Within r²SCAN+rVV10 shifted to the HSE06 gap, Pb3O2(OH)Cl (Pmc21) is found to have a refractive index in the long-wavelength limit of 2.22, a high-frequency dielectric constant ε∞ of 4.93, an optical constant n at 589 nm of 2.32, a long-wavelength Δn of 0.027, a birefringence Δn at 589 nm of 0.043 and a reciprocal dispersive power of 16. Si at the Ga position in La2Ga2Sn (P4/mbm) (substitution level 1/12) was studied in r²SCAN+SOC, where its electronic DOS in a window of about ±0.4 eV centered on the Fermi energy equals 0.516 states/eV per atom. Within DFT-r2SCAN, YMg2Pd4In (R-3m) (remark: metallic, and in good metals electrons carry most of the heat) is found to have a B/G ratio of 3.70, a longitudinal sound velocity vL of 4.28 km s⁻¹, a transverse speed of sound of 1.91 km s⁻¹, an average sound velocity of 2.15 km s⁻¹, a θ_Debye of 246 K and a theoretical minimum κL of 0.66 W/m-K. Ni2Te3O8 (C2/c) was studied in r²SCAN+U, where its principal EFG component Vzz at the Ni site equals 2.26 ×10²¹ V/m², its Ni quadrupolar asymmetry parameter ηQ equals 0.82, its Ni quadrupolar coupling magnitude equals 8.86 MHz and its highest-frequency Ni NQR line equals 4.90 MHz. platinum diphosphide (Pnnm) was studied in DFT-r2SCAN, where its frequency of the highest phonon mode equals 505 1/cm, its average phonon frequency equals 300 1/cm, its Debye temperature ΘD based on the mean phonon frequency ⟨ω⟩ equals 575 K, its largest phonon band gap equals 50 1/cm, its zero-point energy (ZPE) equals 55.8 meV per atom and its heat capacity per unit mass at constant volume and 298 K equals 0.240 J/g·K. Within DFT-r2SCAN, HfTi3N4 (Pm-3m) (at 600 K) (remark: metallic, and in good metals electrons carry most of the heat; by r2SCAN, their part is 34 W/(m K) at 300 K; the lattice part leaves out scattering by electrons, so may be too high) is found to have a lattice component of thermal conductivity (κl) of 11 W/m-K, a phonon thermal conductivity of the isotopically pure crystal of 11 W/m-K, a κ_lat (grain size 100 nm) of 6.6 W/m-K, a lattice contribution to the thermal diffusivity of 2.9 mm²/s, an isochoric heat capacity per unit volume of 3.80 MJ/(m³ K) and a heat-capacity-weighted anharmonic phonon linewidth as a percentage of frequency of 3.6. Pt2NiGe (P4/mmm) was studied in DFT-r2SCAN, where its volume equals 14 Å³/atom. Within r²SCAN+rVV10, BaCa2Te3 (P-3m1) is found to have a principal EFG component Vzz at the Ba site of -3.08 ×10²¹ V/m², a Ba quadrupolar asymmetry parameter ηQ of 0.00, a Ba quadrupolar coupling magnitude of 17.6 MHz, a highest-frequency Ba NQR line of 8.78 MHz, a principal EFG component Vzz at the Ca site of 0.26 ×10²¹ V/m² and a Ca quadrupolar asymmetry parameter ηQ of 0.00. Within DFT-r2SCAN, TiVPd (P4/nmm) is found to have a principal EFG component Vzz at the Ti site of -0.44 ×10²¹ V/m², a Ti quadrupolar asymmetry parameter ηQ of 0.80, a Ti quadrupolar coupling magnitude of 2.65 MHz, a highest-frequency Ti NQR line of 0.529 MHz, a principal EFG component Vzz at the V site of 2.53 ×10²¹ V/m² and a V quadrupolar asymmetry parameter ηQ of 0.02. AgRhIO6 (P-31c) was studied in DFT-r2SCAN, where its number of electrons in occupied 4d states per Ag atom equals 9.6, its centre of gravity of the occupied Ag 4d states with respect to the Fermi energy equals -2.00 eV, its number of electrons in occupied 4d states per Rh atom equals 7.0, its centre of gravity of the occupied Rh 4d states with respect to the Fermi energy equals -2.94 eV, its number of electrons in occupied 5p states per I atom equals 1.5 and its centre of gravity of the occupied I 5p states with respect to the Fermi energy equals -7.41 eV. Within DFT-r2SCAN, FeNi5Pd6 (P2/m) is found to have a 3d-projected local density of states at the Fermi level per eV per iron atom of 0.50, a 3d-projected local density of states at the Fermi level per eV per nickel atom of 1.32 and a 4d-projected local density of states at the Fermi level per eV per palladium atom of 0.52. A neutral O monovacancy (next to 2 Bi and 1 In) in InBiO4 (P2/c) (periodic cell with 24 atoms) was studied in PBEsol+D3, where its calculated widest gap in the density of states around EF equals 0.733 eV and its calculated gap between the highest occupied and lowest unoccupied levels equals 0.733 eV. Within DFT-r2SCAN, Ba2Ga3Ge (Fmmm) (remark: metallic, and in good metals electrons carry most of the heat) is found to have a B/G ratio of 1.20, a longitudinal sound velocity vL of 4.19 km s⁻¹, a transverse speed of sound of 2.63 km s⁻¹, an average sound velocity of 2.90 km s⁻¹, a θ_Debye of 283 K and a theoretical minimum κL of 0.57 W/m-K. Within r²SCAN+rVV10, AgGa2Se4 (P-42m) (remark: metallic, and in good metals electrons carry most of the heat) is found to have a B/G ratio of 3.13, a longitudinal sound velocity vL of 3.38 km s⁻¹, a transverse speed of sound of 1.60 km s⁻¹, an average sound velocity of 1.80 km s⁻¹, a θ_Debye of 183 K and a theoretical minimum κL of 0.43 W/m-K. cadmium diarsenide (I4122) was studied in r²SCAN+rVV10, where its ρ equals 5.84 g/cc, its energy relative to competing phases equals -26 meV per atom and its cohesive energy of the solid equals 2.61 eV atom⁻¹. Experiment gives it a density of 5.8 g/cm³ (tetragonal). Within r²SCAN+rVV10, Sb(0001) on TiAl3(001) is found to have a W_sep of 1.67 J m⁻², a shortest film–substrate distance of 2.73 Å and a Φ(Sb) − Φ(TiAl3) of 0.05 eV. Te at the As position paired with Be at the Ga position in CuAu-I ordered InGaAs2 (long-range-ordered alloy) was studied in DFT-HSE06, where its M_tot (q = 0) equals 0 μB. HgGa4As4S (R3m) was studied in DFT-r2SCAN, where its strongest infrared line wavenumber equals 262 1/cm, its infrared intensity IIR of the strongest IR-active phonon equals 1046 km/mol, its total IR intensity equals 2566 km/mol and its highest polar LO phonon frequency equals 373 1/cm. BaTi10O20 (P-1) was studied in r²SCAN+U, where its volume equals 12 Å³/atom. Ce2UTaN6 (P21/c) was studied in DFT-r2SCAN, where its magnetic moment equals 0.1 μB per atom. CsCeAgS3 (Cmcm) was studied in DFT-HSE06, where its calculated bandgap energy equals 1.8 eV. Rh4GeAs3 (Pm) was studied in DFT-r2SCAN, where its shear modulus equals 73.9 GPa, its Young's modulus equals 194 GPa, its Poisson's ratio equals 0.32, its ρ equals 9.53 g/cc, its bulk modulus B equals 175 GPa and its universal anisotropy equals 0.27. Hg7P4Br6 (P21/c) was studied in r²SCAN+rVV10, where its electron band mass equals 0.35 m_0. Ho(10-10)/In2S3(001) was studied in r²SCAN+rVV10 with HSE06 band edges (remark: this method failed a lab check: a barrier's change between two metals on one substrate; 4f levels left out), where its n-type Schottky barrier equals 0.22 eV and its p-type Schottky barrier equals 1.71 eV. CsHgInBr6 (P312) was studied in DFT (LDA), where its electron band mass equals 0.40 m_0. Within DFT-HSE06, Pd5ZnAs (P4/mmm) is found to have an electronic DOS in a window of about ±0.2 eV centered on the Fermi energy of 0.253 states/eV per atom, a GH of 59.08 GPa, a Young's modulus E in the Hill approximation of 157.7 GPa, a C11 of 217.1 GPa, a C12 of 135.8 GPa and a C13 of 126.1 GPa. Within r²SCAN+DMFT at 600 K with a fixed double counting, paramagnetic, Co2VAl (Fm-3m) is found to have a charge gap of the paramagnetic DMFT solution of 0.0 eV, a largest instantaneous local magnetic moment along one axis from DMFT of 1.79 μB and a maximum persistent local moment μ_loc (one Cartesian component, paramagnetic DMFT) of 0.50 μB. Within r²SCAN with hybrid band edges, amorphous Hf0.8Si0.2O2 on GaN (remark: a learned potential made the glass; this method failed a lab check: barrier for electrons) is found to have a conduction band step from GaN to Hf0.8Si0.2O2 of 2.253 eV. Within PET-OMat-S (machine-learned potential), NbNiSi (Pnma) is found to have a volume of 14 Å³/atom. Within DFT-r2SCAN, ScVMn4 (R3m) is found to have a reflectivity at 450 nm of 52 %, a reflectivity at 550 nm of 57 %, a reflectivity at 633 nm of 57 % and a reflectivity at 650 nm of 56 %. YV6Ge6 (Immm) was studied in DFT-r2SCAN, where its number of electrons in occupied 4d states per Y atom equals 2.4, its centre of gravity of the occupied Y 4d states with respect to the Fermi energy equals -2.65 eV, its number of electrons in occupied 3d states per V atom equals 4.0, its centre of gravity of the occupied V 3d states with respect to the Fermi energy equals -1.57 eV, its number of electrons in occupied 4s states per Ge atom equals 1.4 and its centre of gravity of the occupied Ge 4s states with respect to the Fermi energy equals -8.70 eV. MnCu3 (Pmmn) was studied in DFT-r2SCAN, where its principal EFG component Vzz at the Mn site equals -0.38 ×10²¹ V/m², its Mn quadrupolar asymmetry parameter ηQ equals 0.55, its Mn quadrupolar coupling magnitude equals 3.07 MHz and its highest-frequency Mn NQR line equals 0.874 MHz.